Computed values

Mo2RuB2 (#58) | DFT (r2SCAN) | signed spin polarisation of the current (majority +, minority −): 0.00 % | smallest principal value of the plasma frequency tensor: 2.86 eV | largest principal value of the plasma frequency tensor: 4.08 eV | ρλ product: 12.4 10⁻¹⁶ Ω m² | ρλ along the best axis: 8.9 10⁻¹⁶ Ω m² | resistivity × electron MFP, worst axis: 20.9 10⁻¹⁶ Ω m²
TiNbS4 (#194) | r²SCAN+rVV10 | signed spin polarisation of the current (majority +, minority −): 0.00 % | r.m.s. velocity on the Fermi surface: 2.07 10⁵ m/s | smallest principal value of the plasma frequency tensor: 0.07 eV | ρλ product: 290.8 10⁻¹⁶ Ω m² | ρλ along the best axis: 197.4 10⁻¹⁶ Ω m² | unscreened plasma frequency along a: 0.87 eV
InNb3S6 (#182) | DFT (r2SCAN) | signed spin polarisation of the current (majority +, minority −): 0.00 % | smallest principal value of the plasma frequency tensor: 2.03 eV | largest principal value of the plasma frequency tensor: 2.10 eV | ρλ product: 39.5 10⁻¹⁶ Ω m² | ρλ along the best axis: 39.2 10⁻¹⁶ Ω m² | resistivity × electron MFP, worst axis: 39.7 10⁻¹⁶ Ω m²
Ag3Au2In (#12) | DFT (r2SCAN) | signed spin polarisation of the current (majority +, minority −): 0.00 % | smallest principal value of the plasma frequency tensor: 7.50 eV | largest principal value of the plasma frequency tensor: 8.56 eV | ρλ product: 9.8 10⁻¹⁶ Ω m² | ρλ along the best axis: 8.9 10⁻¹⁶ Ω m² | resistivity × electron MFP, worst axis: 11.3 10⁻¹⁶ Ω m²
AgAuCd2 (#225) | DFT (r2SCAN) | signed spin polarisation of the current (majority +, minority −): 0.00 % | smallest principal value of the plasma frequency tensor: 8.75 eV | largest principal value of the plasma frequency tensor: 8.75 eV | ρλ product: 9.7 10⁻¹⁶ Ω m² | ρλ along the best axis: 9.7 10⁻¹⁶ Ω m² | resistivity × electron MFP, worst axis: 9.7 10⁻¹⁶ Ω m²
CuAuTe (Pnma) | DFT (r2SCAN) | signed spin polarisation of the current (majority +, minority −): 0.00 % | smallest principal value of the plasma frequency tensor: 1.62 eV | largest principal value of the plasma frequency tensor: 2.38 eV | ρλ product: 63.5 10⁻¹⁶ Ω m² | ρλ along the best axis: 46.9 10⁻¹⁶ Ω m² | resistivity × electron MFP, worst axis: 96.7 10⁻¹⁶ Ω m²
Sc2Ni3Si (#166) | DFT (r2SCAN) | signed spin polarisation of the current (majority +, minority −): 0.00 % | smallest principal value of the plasma frequency tensor: 3.67 eV | largest principal value of the plasma frequency tensor: 5.82 eV | ρλ product: 11.9 10⁻¹⁶ Ω m² | ρλ along the best axis: 7.8 10⁻¹⁶ Ω m² | resistivity × electron MFP, worst axis: 16.2 10⁻¹⁶ Ω m²